TlCr3O8 (space group C2/m, no. 12) was studied in r2SCAN+U, where its Cr–O nearest-neighbor distance equals 1.60 Å and its Tl–O nearest-neighbor distance equals 2.85 Å. Within r2SCAN+rVV10, K2TeS3 (space group P-3, no. 147) is found to have a mass per unit volume of 2.74 g/cm³, a decomposition energy (negative if stable) of 28 meV/atom and a cohesive energy (E_coh) of 3.12 eV/atom. A neutral O interstitial in KCdN3O6 (space group R3) (33-atom cell) was studied in DSH, where its calculated largest eigenvalue gap in the neighborhood of the Fermi level equals 6.790 eV and its calculated E_gap (HOMO-LUMO) equals 6.790 eV. Within vdW-DF2, NaLiCa2Cl6 (space group R3, no. 146) (remark: doubtful: it includes the strain energy of another functional's geometry) is found to have a ΔH_f of -2.50 eV/atom. Within r2SCAN meta-GGA, LaPdSnGe (space group Cmcm) is found to have an EFG V_zz (La) of 3.58 ×10²¹ V/m², a η_Q(La) of 0.66, an absolute value of the nuclear quadrupole coupling constant of lanthanum of 17.8 MHz, a highest zero-field quadrupole resonance frequency of the La nuclei of 3.64 MHz, an EFG V_zz (Sn) of 8.02 ×10²¹ V/m² and a η_Q(Sn) of 0.20. LiNbO3-type ZnSnO3 (space group R3c) (+3% biaxial strain in the (11-20) plane) was studied in Hartree-Fock, where its calculated lowest direct band-gap energy E_dir equals 11.71 eV. Experiment gives unstrained ZnSnO3 (R3c) a band gap of 3.4 eV. TiRh5Zn4 (space group P4/mmm, no. 123) was studied in r2SCAN meta-GGA, where its bulk modulus B_0 equals 199 GPa. Y8C3OSe4 (space group R-3m, no. 166) was studied in r2SCAN meta-GGA, where its ħω_p equals 3.4 eV, its ⟨v_F²⟩^(1/2) equals 0.58 ×10⁶ m/s, its logarithmic moment ω_ln of the Eliashberg function equals 25 meV, its coupling-weighted RMS phonon energy equals 31 meV, its product λ⟨ω²⟩ of electron-phonon coupling strength and mean-square phonon energy equals 310 meV² and its energy below which phonons contribute 50% of the EPC constant λ equals 23 meV. Within r2SCAN+rVV10, V4S9Br4 (space group P4/nmm, no. 129) is found to have an EFG V_zz (V) of -2.56 ×10²¹ V/m², a η_Q(V) of 0.43, an absolute value of the nuclear quadrupole coupling constant of vanadium of 3.22 MHz, a highest zero-field quadrupole resonance frequency of the V nuclei of 0.678 MHz, an EFG V_zz (Br) of -26.6 ×10²¹ V/m² and a η_Q(Br) of 0.36. Within r2SCAN + SOC, n-type carriers in KBiP2S6 (space group P2_1, no. 4) is found to have a Seebeck coefficient at 300 K and a carrier concentration of 1e+18 cm⁻³ of -653 uV/K, a Seebeck coefficient at 300 K and a carrier concentration of 1e+19 cm⁻³ of -455 uV/K, a Seebeck coefficient at 300 K and a carrier concentration of 1e+20 cm⁻³ of -257 uV/K and a Seebeck coefficient at 300 K and a carrier concentration of 1e+21 cm⁻³ of -66 uV/K. Within r2SCAN + SOC, Y2O2IBr (space group P4mm, no. 99) is found to have a spin splitting ΔE_VB of 0.00 meV and a CB spin splitting of 40 meV. Mg2Sc3VS8 (space group R-3m) was studied in r2SCAN shifted to the HSE06 gap, where its long-wavelength refractive index equals 2.36, its ε_inf equals 5.55, its n at 589 nm equals 2.53, its Δn (long-wavelength limit) equals 0.068, its Δn at 589 nm equals 0.148 and its photon energy hν at the 1 per micron onset of direct absorption equals 2.29 eV.